Task: estimate the DFT-r2SCAN result for a pair of Hf_Ti and Ti_Hf antisite defects in TiHf₃O₈ (space group No. 121) (charge: 0).
Answer: antisite pair formation energy (nearby sites) 0.37 eV

Q: What does DFT-r2SCAN give for Ge and Mg on each other's sites in MgGeAs2 (space group I-42d) (charge: 0)?
A: The antisite pair formation energy (nearby sites) is 1.23 eV.

Q: What does r2SCAN+U give for a pair of Bi_Fe and Fe_Bi antisite defects in FeBi₃O₇ (space group No. 4) (charge: 0)?
A: The antisite pair formation energy (nearby sites) is -0.60 eV.

Q: What does r2SCAN+rVV10 give for a pair of Ba_Si and Si_Ba antisite defects in Ba₂SiSe₄ (space group No. 11) (charge: 0) (remark: ends as another defect, in which an exchanged atom lies far from the site that it was given)?
A: The antisite pair formation energy (nearby sites) is 5.30 eV.

Task: estimate the DFT-r2SCAN result for a pair of K_Sc and Sc_K antisite defects in Sc₂KF₇ (space group No. 65) (charge: 0).
Answer: antisite pair formation energy (nearby sites) 2.74 eV

Task: estimate the r2SCAN+rVV10 result for a pair of N_O and O_N antisite defects in C₁₇H₁₅CdNO₆ (space group No. 15) (charge: 0).
Answer: antisite pair formation energy (nearby sites) 2.81 eV

Q: What does DFT-r2SCAN give for a pair of Si_Zr and Zr_Si antisite defects in ZrSi₂ (space group No. 62) (charge: 0)?
A: The antisite pair formation energy (nearby sites) is 3.80 eV.

Task: estimate the DFT-r2SCAN result for Ti and Zn on each other's sites in LiNbO3-type ZnTiO3 (space group R3c) (charge: 0).
Answer: antisite pair formation energy (nearby sites) 0.44 eV

Task: estimate the DFT-r2SCAN result for a pair of O_P and P_O antisite defects in AsPO₅ (space group No. 19) (charge: 0) (remark: ends as another defect, in which an exchanged atom lies far from the site that it was given).
Answer: antisite pair formation energy (nearby sites) 11.81 eV

Q: What does r2SCAN+rVV10 give for a pair of Ag_Cd and Cd_Ag antisite defects in CdAg₂SiSe₄ (space group No. 121) (charge: 0)?
A: The antisite pair formation energy (nearby sites) is 0.16 eV.

Task: estimate the DFT-r2SCAN result for a pair of Fe_Ga and Ga_Fe antisite defects in Ga₂CoFe₄ (space group No. 166) (charge: 0).
Answer: antisite pair formation energy (nearby sites) -0.17 eV